First-principles data

Sr$_{5}$Cr$_{5}$O$_{14}$ (R$\bar{3}$m, No. 166)
functional: r2SCAN+rVV10
unit cell volume (hexagonal axes, Z = 3): 891.4 Å³
volume per atom: 12.38 Å³

NiAgCu$_{2}$ (P2/m, No. 10)
functional: optB86b-vdW
volume of the conventional unit cell: 51.21 Å³
number of atoms in the cell: 4

ThNi$_{8}$BeSi$_{4}$ (I4/mcm, No. 140)
functional: DFT (PBEsol)
unit-cell volume: 664.7 Å³
number of atoms in the cell: 56

SnZnO$_{2}$ (P4mm, No. 99)
functional: r2SCAN+D3(BJ)
unit cell volume (Z = 1): 67.09 Å³
volume per atom: 16.77 Å³

Rb$_{2}$Cd$_{3}$SnP$_{4}$ (Cm, No. 8)
functional: HSE06+D3
cell volume V (Z = 2): 513.6 Å³

potassium peroxide (KO) (P$\bar{6}$2m, No. 189)
functional: DFT (PBE)
unit cell volume: 228.8 Å³
number of atoms in the cell: 12
volume per atom: 19.07 Å³

Ta$_{2}$Zn$_{2}$C (R$\bar{3}$m, No. 166)
functional: BEEF-vdW
volume of the unit cell (hexagonal axes, Z = 3): 226.3 Å³

Sr2Zn3In5 (Ibam)
functional: DFT (r2SCAN)
cell volume: 994.0 Å³
number of atoms in the cell: 40